Simulation summary

Formula  Method  ΔE_f [eV per atom]
mullite-type Bi2Fe4O9  optB88-vdW  -1.45